Calculated properties

Q: What does r²SCAN+rVV10 give for the 189Os Mössbauer spectrum of TlAgOsCl6 (C2)?
A: The isomer shift against a source of ¹⁸⁹Ir (Os) is 1.01 mm/s.